Calculated properties

| Crystal | Space group | Functional | Remark | Magnetic moment [μB/formula unit] |
|---|---|---|---|---|
| Ta2CSe2 | R-3m, #166 | r2SCAN+rVV10 | - | 0.00 |
| VF3 | Pm-3m | r2SCAN+SOC | - | 2.0 |
| YSbBr3Cl3 | R3, #146 | HSE06+D3 | - | 0.00 |
| Cr5C2Se | Cmmm, #65 | r2SCAN | the magnetic order is undecided | 1.3 |
| Cu3WO5 | Aem2, #39 | r2SCAN+U | the magnetic order is undecided | 1.00 |
| zinc phosphorus triselenide | P-31c, #163 | HSE06+D3 | - | 0.00 |
| stannous chloride | P-3m1, #164 | r2SCAN+rVV10 | - | 0.00 |
| Mn2GeI6 | P-31m, #162 | r2SCAN+rVV10 | other calculations of this phase find no net moment | 10.00 |
| La3Ni4 | R-3 | r2SCAN | - | 0.00 |
| Co7Ni3 | Amm2, #38 | r2SCAN | - | 15.05 |
| Bi24V2O41 | C2 | r2SCAN | - | 0.00 |
| Ti2Si2O7 | C2/m | vdW-DF | other calculations of this phase find no net moment | 1.97 |
| Fe2RuPb | Fm-3m | LDA | another spin order may be lower | 5.22 |
| CaPtO3 | Cmcm, #63 | HSE06 | - | 0.00 |
| CoTeMoO6 | P21212 | HSE06 | not the ground state | 3.00 |
| BaCeFe2O6 | P4/mmm, #123 | PBEsol | doubtful; another spin order may be lower | 5.19 |
| MnCo2AgN | P4/mmm, #123 | PBEsol | another spin order may be lower | 5.27 |
| EuPd3O4 | Pm-3n, #223 | r2SCAN | - | 6.50 |
| silver nickelate | P1, #1 | r2SCAN | the magnetic order is undecided | 0.41 |
| SrCr3O4 | Pm-3n, #223 | r2SCAN | - | 12.0 |
| BiVSe4 | P-6m2, #187 | LDA | another spin order may be lower | 0.80 |
| Li2PbGeI6 | P-1 | r2SCAN | - | 0.00 |
| Os3AgB2 | P-6m2, #187 | r2SCAN+rVV10 | - | 0.00 |
| RbBr2F | P-6m2, #187 | r2SCAN | - | 0.00 |